Simulation summary

MnGeSe3 (R-3) was studied in r²SCAN+rVV10, where its calculated total gap width in the non-metallic spin channel equals 1.41 eV.
FeAgSn4 (I4/mcm) was studied in DFT-r2SCAN (remark: metallic, and in good metals electrons carry most of the heat), where its bulk modulus divided by modulus of rigidity equals 2.52, its v<sub>l</sub> equals 3.44 km s⁻¹, its shear wave velocity equals 1.75 km s⁻¹, its Debye sound velocity v<sub>D</sub> equals 1.97 km s⁻¹, its Debye temperature (Θ<sub>D</sub>) equals 210 K and its lower limit of lattice thermal conductivity equals 0.50 W/mK.
Li2SeBr6 (P-31m) was studied in r²SCAN+rVV10, where its energy offset between the first and second valence bands equals 0.00 eV.
Within DFT-r2SCAN, TaHf<sub>7</sub>N<sub>4</sub> (tantalum hafnium nitride) (P3m1, no. 156) (+0.8% biaxial strain in the (0001) plane) is found to have a lattice strain Δd/d<sub>0</sub> of the (0001) planes of -0.433 %.
SrP<sub>3</sub> (strontium phosphide) (C2/m, no. 12) was studied in HSE06 + spin-orbit coupling, where its intrinsic conductivity normalised by the relaxation time τ at 600 K equals 0.00076 ×10¹⁸ per Ω m s and its intrinsic conductivity normalised by the relaxation time τ at 900 K equals 0.030 ×10¹⁸ per Ω m s.
Within r²SCAN+rVV10, intermetallic Ba<sub>2</sub>Au<sub>4</sub>SnBi<sub>3</sub> (P-4m2, no. 115) is found to have an ε<sub>2</sub>^inter(3 eV) of 13 and an ε<sub>2</sub>^inter(5 eV) of 7.0.
La<sub>2</sub>MgPd<sub>4</sub>Sb<sub>3</sub> (lanthanum magnesium palladium antimonide) (P-4m2, no. 115) was studied in DFT-r2SCAN, where its ω<sub>p</sub> equals 3.57 eV, its root mean square (RMS) electron velocity on the Fermi surface equals 4.76 ×10⁵ m/s, its ρ<sub>0λ</sub> product equals 20.0 ×10⁻¹⁶ Ω m², its ω<sub>p</sub>,min equals 2.85 eV, its largest principal plasma frequency equals 3.88 eV and its ρλ product along the best axis equals 16.8 ×10⁻¹⁶ Ω m².
Ba8As5Br (I-4) was studied in DFT-HSE06, where its calculated VBM–CBM gap equals 1.66 eV.
Within DFT-r2SCAN, intermetallic ZrCrMn (Pm, no. 6) is found to have a calculated VBM–CBM gap of 0.00 eV.
Within G0W0 from HSE06, La<sub>2</sub>FeVO<sub>6</sub> (lanthanum iron vanadium oxide) (C2/m, no. 12) (start: HSE06) is found to have a HSE06+G0W0 band gap of 0.84 eV, a smallest same-spin direct gap from G0W0 on top of HSE06 of 1.08 eV, an exchange splitting of the conduction band minimum from G0W0 on top of HSE06 of 0.71 eV and an energy separation between spin-up and spin-down valence band maxima from one-shot GW on HSE06 of 1.69 eV.
a film of cubic Hg<sub>3</sub>S<sub>2</sub>Cl<sub>2</sub>(100) on cubic ScNiBi(100) was studied in r²SCAN+rVV10 with HSE06 band edges, where its valence band step from the substrate to the film equals -3.07 eV and its conduction band step from the substrate to the film equals -0.20 eV.
Within DFT-r2SCAN, Y<sub>11</sub>Ir<sub>5</sub>O<sub>28</sub> (yttrium iridium oxide) (P1, no. 1) is found to have a saturation magnetization of 0.042 T and a degree of spin polarisation at the Fermi energy of -84 %.
Dy<sub>2</sub>Cr<sub>2</sub>C<sub>3</sub> (dysprosium chromium carbide) (C2/m, no. 12) was studied in DFT-r2SCAN (remark: metallic, and in good metals electrons carry most of the heat), where its bulk modulus divided by modulus of rigidity equals 2.03, its v<sub>l</sub> equals 5.63 km s⁻¹, its shear wave velocity equals 3.07 km s⁻¹, its Debye sound velocity v<sub>D</sub> equals 3.42 km s⁻¹, its Debye temperature (Θ<sub>D</sub>) equals 429 K and its lower limit of lattice thermal conductivity equals 1.2 W/mK.
Within DFT-r2SCAN, Y6GaP2S3 (C2/m) is found to have an ω<sub>p</sub> of 3.21 eV, a root mean square (RMS) electron velocity on the Fermi surface of 5.91 ×10⁵ m/s, a ρ<sub>0λ</sub> product of 29.3 ×10⁻¹⁶ Ω m², an ω<sub>p</sub>,min of 2.96 eV, a largest principal plasma frequency of 3.37 eV and a ρλ product along the best axis of 26.5 ×10⁻¹⁶ Ω m².
PtAl<sub>2</sub>Br<sub>8</sub> (platinum aluminum bromide) (C2/m, no. 12) was studied in DFT-HSE06, where its calculated minimum direct band gap equals 3.34 eV, its bandgap calculated with spin–orbit coupling (SOC) equals 3.15 eV and its calculated min. direct gap (incl. SOC) equals 3.15 eV.
ScNi6B4 (I-42m) was studied in DFT-r2SCAN, where its ε<sub>2</sub>^inter(3 eV) equals 13 and its ε<sub>2</sub>^inter(5 eV) equals 5.5.
Within r²SCAN+rVV10, K2Y2ZrSe6 (C2/m) is found to have an electric field gradient V<sub>zz</sub> at K of -1.43 ×10²¹ V/m², a η<sub>Q</sub>(K) of 0.13, a magnitude of the K quadrupole coupling constant of 2.08 MHz, a highest-frequency K NQR line of 1.04 MHz, an electric field gradient V<sub>zz</sub> at Y of 0.85 ×10²¹ V/m² and a η<sub>Q</sub>(Y) of 0.26.
Br<sub>4</sub>F<sub>2</sub>Rb<sub>2</sub>W (C2/m, no. 12) was studied in r²SCAN+U+rVV10, where its net magnetization equals 0.00 μB per atom.
Within DFT-r2SCAN, intermetallic CaY<sub>4</sub> (I4/m, no. 87) is found to have a smallest yttrium–yttrium separation d<sub>min</sub> of 3.48 Å and a nearest-neighbour bond length d(Ca–Y) of 3.58 Å.
Within DFT-r2SCAN, ordered Ga<sub>0.8</sub>Al<sub>0.2</sub>Sb (I-4, no. 82) (remark: without LO-TO splitting) is found to have a highest-frequency Γ mode without LO–TO splitting of 305 cm-1.
Within r²SCAN+rVV10, tetragonal CuAlS<sub>2</sub>(110) covered by cubic AlP(110), coincidence cell 2 is found to have a work of separation W<sub>sep</sub> of 1.89 J m⁻², a shortest interatomic distance across the interface of 2.23 Å and an interfacial dipole of -0.0534 eV.
Within r²SCAN+rVV10, InCmSe<sub>2</sub> (R-3m, no. 166) is found to have a Cm spin moment magnitude (with SOC) of 6.58 Bohr magnetons.
Within DFT-r2SCAN, AgAl<sub>2</sub>As<sub>5</sub>Si<sub>2</sub> (C2, no. 5) is found to have a rigidity modulus of 41 GPa and a Young's modulus E of 104 GPa.
intermetallic Ti<sub>3</sub>Rh<sub>5</sub> (Cmmm, no. 65) was studied in DFT-r2SCAN, where its compression modulus equals 227 GPa.